Computed values

crystal  space group  system  method  remark  result
orthorhombic iron tetraboride  -  under uniaxial strain of +1% in the [010] direction  r2SCAN meta-GGA  -  density of states within about 0.2 eV of the Fermi level 0.342 states/eV per atom; energy relative to the unstrained cell 1.511 meV/atom; uniaxial stress, positive in tension 7.122 GPa
A15 Mo3Pt  Pm-3n  -  HISS  -  density of states within about 0.2 eV of the Fermi level 0.671 states/eV per atom
V2Al  Cmcm, orthorhombic  under biaxial strain of +3% in the (010) plane  GAM  -  density of states within about 0.2 eV of the Fermi level 1.112 states/eV per atom; energy relative to the unstrained cell 12.22 meV/atom; mean in-plane stress, positive in tension 4.727 GPa
LaRuIn4  -  (001) thin film, slab thickness of about 15 Å, indexed in the ordered cell, In atoms nearest the surface replaced with Al  optB88-vdW  doubtful: the average over energy may be far from the value at the Fermi level itself, and can even change the other way  density of states within about 0.2 eV of the Fermi level 0.540 states/eV per atom
Ag3In4  R-3m, rhombohedral  -  r2SCAN meta-GGA  doubtful: the k-mesh, or the interpolation on it, may be too coarse  density of states within about 0.2 eV of the Fermi level 0.333 states/eV per atom
Ti2TaVC2  Cm, monoclinic  -  r2SCAN+SOC  -  density of states within about 0.2 eV of the Fermi level 0.711 states/eV per atom
LaPtAs  I4_1md, tetragonal  -  MS-PBEl  -  density of states within about 0.2 eV of the Fermi level 0.453 states/eV per atom
Ta2WNbC4  Cmmm  -  rev-vdW-DF2  -  density of states within about 0.2 eV of the Fermi level 0.344 states/eV per atom